Calculated properties

Q: What does r²SCAN give for Ra2MgF6 in I4/mmm?
A: The hole effective mass in the ab plane is 3.0 m_e.

Task: estimate the r2SCAN+U+rVV10 result for KMgMoCl6 in P-31c.
Answer: hole effective mass in the ab plane 8.0 m_e and hole effective mass along c 14 m_e

Task: estimate the r²SCAN result for LiAc4AuO8 in Cmmm.
Answer: hole effective mass along a 3.5 m_e, hole effective mass along c 4.9 m_e and mh* (∥ b) 5.7 m_e

Task: estimate the r2SCAN+U result for Rb6ZnFeO5 in Cm.
Answer: hole effective mass along a 24 m_e